Simulation summary

Crystal & Space group & Method & Result \\
\hline
GeNiSi & Pnma & PBEsol & volume of the conventional unit cell (12 atoms) 167.8 Å³ \\
BaPtAs₂ & #63 & r2SCAN & unit-cell volume 376.2 Å³; number of formula units Z 4 \\
MgZnSe2 & Pmn21 & HSE06 & cell volume 197.8 Å³; number of formula units Z 2; volume per atom 24.73 Å³ \\
Hf₂W₃CN₄ & #156 & r2SCAN & volume of the unit cell 108.3 Å³; number of formula units Z 1 \\
BaCuTeO6 & P-31c & PBEsol & unit cell volume 262.5 Å³; number of atoms in the cell 18; volume per atom 14.58 Å³ \\
PbCl2-type ThO₂ & - & HSE06 & cell volume 163.0 Å³; number of atoms in the cell 12; volume per atom 13.58 Å³ \\
chalcopyrite CdGeAs₂ & #122 & PET-OMAD-S (machine-learned potential) & volume of the unit cell 400.3 Å³; number of formula units Z 4 \\
HfSe5 & Cmcm & r2SCAN+D4 & unit cell volume (Z = 4) 632.2 Å³ \\